At the DFT (r2SCAN) level, CaO<sub>2</sub> (space group Pna2<sub>1</sub>) shows a Froehlich coupling parameter of the electron polaron of 5.02, an e⁻ polaron binding energy of 311 meV and an average ħω_LO of 57 meV.
According to DFT (r2SCAN), Ca<sub>2</sub>ZnAs<sub>2</sub> (space group Cmc2<sub>1</sub>) has a Froehlich coupling parameter of the electron polaron of 0.714, an e⁻ polaron binding energy of 21 meV, an electron polaron mass of 0.40 m₀, a hole–LO-phonon Fröhlich coupling α<sub>h</sub> of 0.727, a binding energy E<sub>pol</sub> of a hole polaron of 21 meV and a m<sub>pol</sub> (holes) of 0.44 m₀.